When VO2(M1) (P21/c) is calculated with spin-polarised G0W0 from HSE06, the E(lowest unoccupied d) − E_CBM (G₀W₀/HSE06) is 0.00 eV.